Computed values

We ran r²SCAN on intermetallic Ca2Ag7In12 [P-6] and found that its states at the Fermi level per eV per atom of its element (Ca 3d) is 0.30, its states at the Fermi level per eV per atom of its element (Ag 4d) is 0.052, its states at the Fermi level per eV per atom of its element (In 5s) is 0.11 and its states at the Fermi level per eV per atom of its element (In 5p) is 0.38.

We ran r²SCAN on Ba2CuRhO6 (barium copper rhodium oxide) [C2/m] and found that its states at the Fermi level per eV per atom of its element (Ba 5d) is 0.053, its states at the Fermi level per eV per atom of its element (Cu 3d) is 0.60, its states at the Fermi level per eV per atom of its element (Rh 4d) is 0.93 and its states at the Fermi level per eV per atom of its element (O 2p) is 0.26.

When Sr6Pd2In [Immm] is calculated with r²SCAN, the states at the Fermi level per eV per atom of its element (Sr 4d) is 0.61, the states at the Fermi level per eV per atom of its element (Pd 4d) is 0.098, the states at the Fermi level per eV per atom of its element (In 5s) is 0.023 and the states at the Fermi level per eV per atom of its element (In 5p) is 0.82.

We ran r²SCAN on intermetallic Sr2NiPtAl4 [Amm2] and found that its states at the Fermi level per eV per atom of its element (Sr 4d) is 0.51, its states at the Fermi level per eV per atom of its element (Ni 3d) is 0.35, its states at the Fermi level per eV per atom of its element (Pt 5d) is 0.18 and its states at the Fermi level per eV per atom of its element (Al 3p) is 0.43.

When Er3Ru2Ge3 (erbium ruthenium germanide) [Cmcm] is calculated with r²SCAN, the states at the Fermi level per eV per atom of its element (Er 5d) is 0.37, the states at the Fermi level per eV per atom of its element (Ru 4d) is 0.49, the states at the Fermi level per eV per atom of its element (Ge 4s) is 0.018 and the states at the Fermi level per eV per atom of its element (Ge 4p) is 0.18.

We ran r²SCAN on La2RuAgZn [P21/m] and found that its states at the Fermi level per eV per atom of its element (La 5d) is 0.81, its states at the Fermi level per eV per atom of its element (La 4f) is 0.087, its states at the Fermi level per eV per atom of its element (Ru 4d) is 0.50, its states at the Fermi level per eV per atom of its element (Ag 4d) is 0.036 and its states at the Fermi level per eV per atom of its element (Zn 3d) is 0.009.

We ran r2SCAN+U on Ca2FeRhO6 [P-1] and found that its states at the Fermi level per eV per atom of its element (Ca 3d) is 0.038, its states at the Fermi level per eV per atom of its element (Fe 3d) is 0.077, its states at the Fermi level per eV per atom of its element (Rh 4d) is 1.52 and its states at the Fermi level per eV per atom of its element (O 2p) is 0.23.

When monoclinic ThC2 is calculated with r²SCAN, the states at the Fermi level per eV per atom of its element (Th 6d) is 0.31, the states at the Fermi level per eV per atom of its element (Th 5f) is 0.28 and the states at the Fermi level per eV per atom of its element (C 2p) is 0.19.

When intermetallic Sr2Pd2ZnAl [Ibam] is calculated with r²SCAN, the states at the Fermi level per eV per atom of its element (Sr 4d) is 0.51, the states at the Fermi level per eV per atom of its element (Pd 4d) is 0.17, the states at the Fermi level per eV per atom of its element (Zn 3d) is 0.006 and the states at the Fermi level per eV per atom of its element (Al 3p) is 0.74.

We ran r²SCAN on Y2Ir4GaGe3 (yttrium iridium gallium germanide) [P-4m2] and found that its states at the Fermi level per eV per atom of its element (Y 4d) is 0.75, its states at the Fermi level per eV per atom of its element (Ir 5d) is 0.48, its states at the Fermi level per eV per atom of its element (Ga 4s) is 0.036, its states at the Fermi level per eV per atom of its element (Ga 4p) is 0.50, its states at the Fermi level per eV per atom of its element (Ge 4s) is 0.036 and its states at the Fermi level per eV per atom of its element (Ge 4p) is 0.38.

We ran r²SCAN on Sc2HfPt3 [Immm] and found that its states at the Fermi level per eV per atom of its element (Sc 3d) is 0.62, its states at the Fermi level per eV per atom of its element (Hf 5d) is 0.50 and its states at the Fermi level per eV per atom of its element (Pt 5d) is 0.10.

When Ba8PdO2 [C2/m] is calculated with r2SCAN+rVV10, the states at the Fermi level per eV per atom of its element (Ba 5d) is 0.62, the states at the Fermi level per eV per atom of its element (Pd 4d) is 0.050 and the states at the Fermi level per eV per atom of its element (O 2p) is 0.064.

When ZnMo6Te6 (zinc molybdenum telluride) [C2] is calculated with r2SCAN+rVV10, the states at the Fermi level per eV per atom of its element (Zn 3d) is 0.001, the states at the Fermi level per eV per atom of its element (Mo 4d) is 0.10, the states at the Fermi level per eV per atom of its element (Te 5s) is 0.001 and the states at the Fermi level per eV per atom of its element (Te 5p) is 0.022.

We ran r2SCAN+rVV10 on Tl2PuGeTe4 [P2/m] and found that its states at the Fermi level per eV per atom of its element (Te 5s) is 0.001 and its states at the Fermi level per eV per atom of its element (Te 5p) is 0.076.

When intermetallic ScZnAl2 [P4/mmm] is calculated with r²SCAN, the states at the Fermi level per eV per atom of its element (Sc 3d) is 0.57, the states at the Fermi level per eV per atom of its element (Zn 3d) is 0.012 and the states at the Fermi level per eV per atom of its element (Al 3p) is 0.19.

When intermetallic SrCuAl2 [Cmcm] is calculated with r²SCAN, the states at the Fermi level per eV per atom of its element (Sr 4d) is 0.52, the states at the Fermi level per eV per atom of its element (Cu 3d) is 0.078 and the states at the Fermi level per eV per atom of its element (Al 3p) is 0.39.

When TaGeSi [P4/nmm] is calculated with r²SCAN, the states at the Fermi level per eV per atom of its element (Ta 5d) is 0.86, the states at the Fermi level per eV per atom of its element (Ge 4s) is 0.016, the states at the Fermi level per eV per atom of its element (Ge 4p) is 0.20 and the states at the Fermi level per eV per atom of its element (Si 3p) is 0.082.

We ran r²SCAN on hexagonal TaSi2 and found that its states at the Fermi level per eV per atom of its element (Ta 5d) is 0.65 and its states at the Fermi level per eV per atom of its element (Si 3p) is 0.11.

When BaRhN (barium rhodium nitride) [P42/mmc] is calculated with r²SCAN, the states at the Fermi level per eV per atom of its element (Ba 5d) is 0.17, the states at the Fermi level per eV per atom of its element (Rh 4d) is 0.54 and the states at the Fermi level per eV per atom of its element (N 2p) is 0.29.

When BiCrTe2 [R-3m] is calculated with r2SCAN+rVV10, the states at the Fermi level per eV per atom of its element (Bi 6s) is 0.015, the states at the Fermi level per eV per atom of its element (Bi 6p) is 0.55, the states at the Fermi level per eV per atom of its element (Cr 3d) is 0.10, the states at the Fermi level per eV per atom of its element (Te 5s) is 0.004 and the states at the Fermi level per eV per atom of its element (Te 5p) is 0.21.

We ran r²SCAN on Ta2InB (tantalum indium boride) [P63/mmc] and found that its states at the Fermi level per eV per atom of its element (Ta 5d) is 0.38, its states at the Fermi level per eV per atom of its element (In 5s) is 0.006, its states at the Fermi level per eV per atom of its element (In 5p) is 0.085 and its states at the Fermi level per eV per atom of its element (B 2p) is 0.023.

When TiVSb (titanium vanadium antimonide) [I4/mmm] is calculated with r²SCAN, the states at the Fermi level per eV per atom of its element (Ti 3d) is 1.04, the states at the Fermi level per eV per atom of its element (V 3d) is 0.66, the states at the Fermi level per eV per atom of its element (Sb 5s) is 0.005 and the states at the Fermi level per eV per atom of its element (Sb 5p) is 0.065.

When intermetallic SrSc4In5 [P4/mmm] is calculated with r²SCAN, the states at the Fermi level per eV per atom of its element (Sr 4d) is 0.53, the states at the Fermi level per eV per atom of its element (Sc 3d) is 1.03, the states at the Fermi level per eV per atom of its element (In 5s) is 0.042 and the states at the Fermi level per eV per atom of its element (In 5p) is 0.21.

We ran r²SCAN on RhAuZn4 [Immm] and found that its states at the Fermi level per eV per atom of its element (Rh 4d) is 0.43, its states at the Fermi level per eV per atom of its element (Au 5d) is 0.062 and its states at the Fermi level per eV per atom of its element (Zn 3d) is 0.004.

When YIr2Ga2 [I4/mmm] is calculated with r²SCAN, the states at the Fermi level per eV per atom of its element (Y 4d) is 0.55, the states at the Fermi level per eV per atom of its element (Ir 5d) is 0.69, the states at the Fermi level per eV per atom of its element (Ga 4s) is 0.048 and the states at the Fermi level per eV per atom of its element (Ga 4p) is 0.36.

We ran r²SCAN on Mg2Pd2Si3 (magnesium palladium silicide) [C2/m] and found that its states at the Fermi level per eV per atom of its element (Pd 4d) is 0.17 and its states at the Fermi level per eV per atom of its element (Si 3p) is 0.33.

When intermetallic CaAgSn3 [Cm] is calculated with r²SCAN, the states at the Fermi level per eV per atom of its element (Ca 3d) is 0.19, the states at the Fermi level per eV per atom of its element (Ag 4d) is 0.041, the states at the Fermi level per eV per atom of its element (Sn 5s) is 0.042 and the states at the Fermi level per eV per atom of its element (Sn 5p) is 0.29.

We ran r²SCAN on Ca6Ag16N (calcium silver nitride) [Im-3m] and found that its states at the Fermi level per eV per atom of its element (Ca 3d) is 0.26, its states at the Fermi level per eV per atom of its element (Ag 4d) is 0.035 and its states at the Fermi level per eV per atom of its element (N 2p) is 0.13.

We ran r²SCAN on PuWB4 [Pbam] and found that its states at the Fermi level per eV per atom of its element (Pu 6d) is 0.098, its states at the Fermi level per eV per atom of its element (Pu 5f) is 1.82, its states at the Fermi level per eV per atom of its element (W 5d) is 0.21 and its states at the Fermi level per eV per atom of its element (B 2p) is 0.046.

When intermetallic Ba3Au2Al9 [Immm] is calculated with r²SCAN, the states at the Fermi level per eV per atom of its element (Ba 5d) is 0.41, the states at the Fermi level per eV per atom of its element (Au 5d) is 0.054 and the states at the Fermi level per eV per atom of its element (Al 3p) is 0.19.

We ran r²SCAN on YInSn2 [I4/mmm] and found that its states at the Fermi level per eV per atom of its element (Y 4d) is 0.47, its states at the Fermi level per eV per atom of its element (In 5s) is 0.054, its states at the Fermi level per eV per atom of its element (In 5p) is 0.21, its states at the Fermi level per eV per atom of its element (Sn 5s) is 0.076 and its states at the Fermi level per eV per atom of its element (Sn 5p) is 0.25.

We ran r²SCAN on Sr2Cu6P5 (strontium copper phosphide) [I4/mmm] and found that its states at the Fermi level per eV per atom of its element (Sr 4d) is 0.12, its states at the Fermi level per eV per atom of its element (Cu 3d) is 0.11 and its states at the Fermi level per eV per atom of its element (P 3p) is 0.25.